DFT results

Ca₂TaO₄ (I4/mmm), in the unit cell of Sr₂TaO₄ by WC => density of states within about 0.2 eV of the Fermi level 0.427 states/eV per atom
Y₃Cu₄Si₄ (Immm), (121) facet, top layer Cu, then Si by r²SCAN => work function 3.9 eV